Computed values

Crystal, Symmetry, Theory, Remark, Result, experiment
CaReSiO5, No. 15, HSE06 hybrid DFT, -, calculated least direct gap 2.75 eV, -
ZrTcO4, No. 109, HSE06 hybrid DFT, -, calculated least direct gap 2.31 eV, -
Cs2NaCmBr6, No. 225, HSE06 hybrid DFT, -, calculated least direct gap 5.42 eV; calculated band gap with spin-orbit coupling 5.11 eV, -
CaInPuCl6, No. 163, HSE06 hybrid DFT, -, calculated least direct gap 3.24 eV, -
NaBiCrMoO8, No. 82, HSE06 hybrid DFT, -, calculated least direct gap 3.15 eV; calculated band gap with spin-orbit coupling 2.81 eV; calculated least direct gap with spin-orbit coupling 3.03 eV, -
CuAlSnSe4, No. 82, r2SCANh, -, calculated least direct gap 1.67 eV; calculated band gap with spin-orbit coupling 1.60 eV; density 4.95 g/cm³; energy above competing phases 4 meV/atom, CuAlSnSe4 (tetragonal): band gap = 1.9 eV
Pr3UO6Cl3, No. 176, HSE06 hybrid DFT, 4f levels left out, calculated least direct gap 3.02 eV; calculated band gap with spin-orbit coupling 2.75 eV; calculated least direct gap with spin-orbit coupling 2.75 eV, -
In2SbP, I-42d, HSE06 hybrid DFT, -, calculated least direct gap 0.76 eV; calculated band gap with spin-orbit coupling 0.64 eV, -